When CaCo2Ge2 in Fmmm is calculated with r2SCAN meta-GGA, the volume of the conventional unit cell is 318.5 Å³ and the number of formula units Z is 4.
We ran revPBE on defect stannite In2HgTe4 and found that its cell volume (Z = 2) is 542.8 Å³.
When Ta2Mg2O7 in Fd-3m, cubic is calculated with HSE06 hybrid DFT, the unit-cell volume (Z = 8) is 1055 Å³.
When MoTaN2 in P-6m2, hexagonal is calculated with DFT (PBE), the unit cell volume (Z = 1) is 42.38 Å³.
We ran r2SCAN meta-GGA on Fe4RuSi5 in P4/mmm and found that its cell volume V is 106.4 Å³ and its number of formula units Z is 1.
We ran OFR2 on sinoite (disilicon dinitride oxide) and found that its conventional cell volume (20 atoms) is 238.7 Å³.
When lithium chromium oxide in Cmc21, orthorhombic is calculated with r2SCAN meta-GGA, the unit-cell volume is 283.2 Å³, the number of formula units Z is 8 and the volume per atom is 8.850 Å³.
When Ag2BaGeSSe3 in Cm, monoclinic is calculated with DFT (PBEsol), the volume of the unit cell is 401.1 Å³ and the number of atoms in the cell is 16.
When LaRbCs2F6 in P21/c, monoclinic is calculated with r2SCAN meta-GGA, the cell volume (Z = 2) is 479.8 Å³.
We ran r2SCAN meta-GGA on NiCuPt4W2 in P4/nmm, tetragonal and found that its unit-cell volume is 227.9 Å³ and its number of atoms in the cell is 16.
When ordered TlI0.75Cl0.25 in Cm, monoclinic is calculated with r2SCAN+rVV10, the unit cell volume (16 atoms) is 583.7 Å³.
We ran r2SCAN meta-GGA on Pt2U in Cmcm, orthorhombic and found that its cell volume is 236.0 Å³ and its number of atoms in the cell is 12.
We ran r2SCAN meta-GGA on ZrHf3N4 in Pm-3m, cubic and found that its cell volume is 93.60 Å³ and its number of formula units Z is 1.
We ran DFT (PBEsol) on Cd2TaTi3C2 in P3m1, trigonal and found that its cell volume (8 atoms) is 117.5 Å³.
When Rh6Zr5Sc in Cmmm, orthorhombic is calculated with r2SCAN meta-GGA, the conventional cell volume is 420.0 Å³ and the number of atoms in the cell is 24.
We ran MACE-MPA-0+D3(BJ) (machine-learned potential) on MoW3S4TeSe3 in Pm, monoclinic and found that its volume of the unit cell is 235.8 Å³ and its number of formula units Z is 1.